First-principles data

compound, symmetry, functional, "computed excess of the least direct gap over the band gap, by the optimally tuned hybrid [eV]"
monoclinic rubidium gallium tin oxide RbGaSn2O6, C2/m, "an optimally tuned hybrid (PBE-based, with a spin-orbit correction)", 0.05
MgZnO2, Pmc21, "an optimally tuned hybrid (PBE-based, with a spin-orbit correction)", 0.00